[r2SCAN with spin–orbit coupling] Y₂CrNiSi₂C in Cm: Cr orbital magnetic moment (spin quantization axis along b) = -0.009 μB, Ni orbital magnetic moment (spin quantization axis along b) = 0.003 μB, m_orb(Cr) for M ∥ [0.42 0 1] = -0.010 μB, m_orb(Ni) for M ∥ [0.42 0 1] = 0.002 μB
[r2SCAN meta-GGA] Li₁₂Al₃Si₄ in I4̄3d: magnetic moment = 0.0 μB per atom
[r2SCAN+rVV10] SnSb₂Te₄ in Cmcm: lightness (L*) = 86, CIELAB a* = 0.00, CIELAB b* (+ yellow, − blue) = 0.00, CIE 1976 a,b chroma = 0.00
[r2SCAN meta-GGA] V₃AlC in Cmcm: pressure coefficient of the highest-frequency mode = 2.8 cm-1/GPa, mode Grüneisen parameter γ(ω_max) = 0.68, volumetric elastic modulus = 172 GPa
[r2SCAN meta-GGA] monazite PrPO₄: static relative permittivity = 11
[r2SCAN and r2SCAN+rVV10] Ga2AlTe3 in C2/m: static relative permittivity = 10
[DFT (PBEsol)] scheelite-type CaMoO₄ in I4₁/a, -2% biaxial strain in the (001) plane: lowest zone-centre optic mode frequency (negative when imaginary) = 94.53 cm-1, relative permittivity εr (electronic contribution, averaged over directions) = 4.141, orientationally averaged refractive index in the long-wavelength limit = 2.035, birefringence (ne − no) = 0.022 [experiment: unstrained CaMoO4 (powellite, I41/a): size of the birefringence 0.011 (at 589 nm); unstrained CaMoO4 (powellite, tetragonal, I41/a): refractive index 1.974 (at 589 nm)]
[r2SCAN meta-GGA] (100) Sr₂C₃ surface in Fdd2, outermost layer SrC, subsurface C: work function Φ = 2.2 eV
[r2SCAN with HSE06 band edges] BaCuScS₃ in Cmcm, Cu antisite on the Sc site: transition level ε(-2/-1) measured from the VBM = 0.75 eV, transition level ε(-2/-1) measured down from the CBM = 1.02 eV
[HSE06 hybrid DFT] In₄GaN₃As₂ in R3m: formation energy per atom = 0.2 eV/atom
[the study of doping limits (r2SCAN, against HSE06's band edges)] RhSnS in P2₁/c: n-type doping limit below the CBM = -0.83 eV, lowest Fermi level attainable by p-type doping, referenced to the VBM = -0.32 eV
[r2SCAN meta-GGA] Mg₃Au₄Ge in R3̄m: Im ε_inter at ħω = 3 eV = 7.5, Im ε_inter at ħω = 5 eV = 3.3
[HSE06 hybrid DFT] La₅FeRe₃O₁₆ in P1̄: highest Fe on-site moment magnitude within atom-centered spheres = 3.44 μB, highest Re on-site moment magnitude within atom-centered spheres = 0.88 μB
[r2SCAN meta-GGA] NiCu in I41/amd: average volume per atom = 11 Å^3/atom
[r2SCAN meta-GGA] Ga₅P₃As₂ in R3m, on the lattice of In5P3As2: mean NN distance = 2.563 Å, mean Ga-site bond distance (CN = 4) = 2.593 Å
[r2SCAN meta-GGA] SrGe₃S₄ in Pm, at 600 K: median group velocity of heat-carrying phonons along the direction of highest thermal conductivity = 1.5 km/s, median lifetime of heat-carrying phonons along the direction of highest thermal conductivity = 1.7 ps
[r2SCAN, of the electrons alone, at long wavelengths] K₂Mg₂Si₂O₇ in P3̄1m: birefringence Δn = 0.018, index of refraction (n) = 1.672
[r2SCAN meta-GGA] Pd₄PtBi in C2/m: principal component of the electric field gradient at the bismuth site = 9.31 ×10²¹ V/m², EFG asymmetry (Bi) = 0.52, Bi quadrupolar coupling magnitude = 95.0 MHz, highest Bi NQR frequency = 15.5 MHz
[r2SCAN+D3] B2 TmZn: bulk elastic modulus = 76 GPa [experiment: bulk modulus 70.7 GPa (300 K)]
[r2SCAN meta-GGA] CaAg₂O₄ in I4₁/a: bulk elastic modulus = 111 GPa
[r2SCAN meta-GGA] Mn₃Ru₄Ga in Pmmm: optical absorption per unit volume of a small spherical particle in water between 400 and 700 nm = 9.7 μm²/μm³, optical absorption per unit volume of a small spherical particle in water between 700 and 1350 nm = 4.1 μm²/μm³
[r2SCAN meta-GGA] Zn₂Ga₅Al₂ in P1̄: modulus of rigidity (G) = 11.4 GPa, Young's modulus of elasticity = 32.3 GPa, lateral contraction ratio ν = 0.42, crystallographic density Dx = 5.64 g/cm³, K = 61.0 GPa, universal anisotropic index = 4.5
[r2SCAN meta-GGA] Ti2VCo3 in P-3m1: modulus of rigidity (G) = 84.3 GPa, Young's modulus of elasticity = 218 GPa, lateral contraction ratio ν = 0.29, crystallographic density Dx = 6.94 g/cm³, K = 173 GPa, universal anisotropic index = 0.09
[r2SCAN meta-GGA] BeAl₂SiN₄ in I4̄, temperature: 300, grain: 20: maximum directional lattice thermal conductivity at 300 K from the Boltzmann transport equation with r2SCAN = 135.17 W m⁻¹ K⁻¹, Tr(κL)/3 of the isotopically pure material at 300 K (BTE, r2SCAN functional) = 132.55 W m⁻¹ K⁻¹, four-phonon scattering rate of heat-carrying phonons normalized to their total rate at 300 K (Boltzmann equation, r2SCAN functional) = 1.7 %, r2SCAN BTE mean free path Λ50 at 50% thermal conductivity accumulation at 300 K = 177.2 nm, κL along a at 300 K (BTE, r2SCAN) = 135.17 W m⁻¹ K⁻¹, lattice thermal conductivity along the b axis at 300 K (BTE, r2SCAN) = 135.17 W m⁻¹ K⁻¹
[r2SCAN+rVV10 with HSE06 band edges] hexagonal BN, B vacancy, in the growth that favours it most: ΔEf(q = +3) with the Fermi energy at the VBM = 7.58 eV, ΔEf(q = +2) with the Fermi energy at the VBM = 6.97 eV, ΔEf(q = +1) with the Fermi energy at the VBM = 7.09 eV, ΔEf(q = 0) with the Fermi energy at the VBM = 8.33 eV, ΔEf(q = -1) with the Fermi energy at the VBM = 9.91 eV, ΔEf(q = -2) with the Fermi energy at the VBM = 14.16 eV
[r2SCAN meta-GGA] BaVF7 in P21/m: root-mean-square displacement of Ba along one axis at 0 K = 0.039 Å, root-mean-square displacement of V along one axis at 0 K = 0.041 Å, root-mean-square displacement of F along one axis at 0 K = 0.071 Å
[r2SCAN meta-GGA] Ce4RuPt3 in Pmm2: calculated electronic band gap = 0.0 eV
[r2SCAN meta-GGA] HfZrNiSi₂ in C2/m (remark: metallic, and in good metals electrons carry most of the heat): K/G = 1.99, longitudinal wave speed cL = 5.91 km/s, speed of sound (transverse waves) = 3.24 km/s, average sound velocity = 3.61 km/s, θ_Debye = 429 K, minimum lattice thermal conductivity = 1.1 W m⁻¹ K⁻¹
[r2SCAN meta-GGA] LaRhIrGa₂ in P4/nmm: iridium 5d occupation number per atom = 8.1, DOS-weighted average of E − EF over occupied Ir 5d states = -2.57 eV, gallium 4s occupation number per atom = 1.1, DOS-weighted average of E − EF over occupied Ga 4s states = -6.91 eV, gallium 4p occupation number per atom = 2.0, DOS-weighted average of E − EF over occupied Ga 4p states = -3.17 eV
[r2SCAN meta-GGA] Ti₁₀AuSn₆ in P3̄1m: N(EF) including spin-orbit coupling = 0.56 per eV per atom
[r2SCAN meta-GGA] LaNi₅Sn in P6₃/mmc, neutral La vacancy, site 2a at 0 0 0, La-rich: defect formation energy (no ionic relaxation) = 4.28 eV
[r2SCAN+rVV10 and r2SCAN] CuAu-ordered CuInTe2 in P-4m2: Fröhlich electron-phonon coupling parameter for holes = 0.227, Eb (hole polaron) = 4.5 meV, average ħω_LO = 20 meV